DFT results

r2SCAN gives Ca3GaSn3 [C2/m] a hull distance of 46 meV atom⁻¹, an atomisation energy per atom of 3.33 eV per atom, an electronic DOS g(EF) of 0.37 per eV per atom, a γ_band of 6.02 mJ/(mol K²), a volumetric mass density of 4.64 g/cm3 and an E_form (SOC) of -0.639 eV per atom. r2SCAN+rVV10 predicts that tetragonal Y2S [P4/nmm] has a hull distance of 9 meV atom⁻¹, an atomisation energy per atom of 5.46 eV per atom, an electronic DOS g(EF) of 0.34 per eV per atom, a γ_band of 2.37 mJ/(mol K²) and a volumetric mass density of 4.54 g/cm3.